NaNi4O8 in Cmcm
functional: DFT (r2SCAN)
unit cell volume (52 atoms): 615.7 Å³

TaRuN2 in P3m1, no. 156
functional: DFT-LDA
cell volume: 48.31 Å³
number of formula units Z: 1
volume per atom: 12.08 Å³